When In$_3$Al$_5$O$_{12}$ (Ia$\bar{3}$d) is calculated with HSE06 hybrid DFT, the volume of the unit cell is 1653 Å³ and the number of formula units Z is 8.
We ran HSE06 hybrid DFT on CrNiP (P$\bar{6}$2m) and found that its volume of the unit cell (Z = 3) is 109.2 Å³.
When Ga3Al2P5 (I-4m2) is calculated with GFN1-xTB (tight binding), the volume of the unit cell is 440.8 Å³, the number of formula units Z is 2 and the volume per atom is 22.04 Å³.
We ran r²SCAN+rVV10 on Sb$_2$O$_3$ (Fd$\bar{3}$m) and found that its volume of the unit cell is 1366 Å³, its number of atoms in the cell is 80 and its volume per atom is 17.07 Å³.
When Ni2AuCuSn4 (P-3m1) is calculated with SG4, the volume of the unit cell (Z = 1) is 146.1 Å³.
We ran DFT (PBEsol) on LaCuInGa$_2$ (Imm2) and found that its volume of the unit cell is 201.1 Å³ and its number of formula units Z is 2.
We ran r²SCAN+U+rVV10 on BiFe3O6 (Pna21) and found that its volume of the unit cell (Z = 4) is 479.6 Å³.
We ran r²SCAN+rVV10+SOC on Ga$_3$N$_2$As (P3m1) and found that its volume of the unit cell (12 atoms) is 174.4 Å³ and its volume per atom is 14.53 Å³.
When Ba2PF (Cmcm) is calculated with r2SCAN meta-GGA, the volume of the unit cell (Z = 4) is 481.6 Å³.
When YHBrCl (P$\bar{6}$m2) is calculated with r²SCAN+rVV10, the volume of the unit cell is 166.2 Å³ and the number of atoms in the cell is 8.
When Cd$_5$SnSe$_4$Te$_2$ (Pmm2) is calculated with DFT (PBEsol), the volume of the unit cell (Z = 1) is 296.4 Å³.
We ran PET-OMat-S (machine-learned potential) on MnMgC2O6 (R-3) and found that its volume of the unit cell (hexagonal axes, Z = 3) is 305.8 Å³ and its volume per atom is 10.19 Å³.